Within r²SCAN+D4, SiH3Br [Cmc21] is found to have a net moment per formula unit of 0.00 μB. Within r²SCAN, CaZnNI [P6_3mc] is found to have a net moment per formula unit of 0.00 μB. cobalt zinc chromium oxide (CoZn3Cr8O16) [C222] was studied in PBE+U (remark: another spin order may be lower), where its net moment per formula unit equals 3.00 μB. cesium chromium sulfide (Cs4Cr6S7) [Amm2] was studied in r²SCAN+rVV10, where its net moment per formula unit equals 0.00 μB.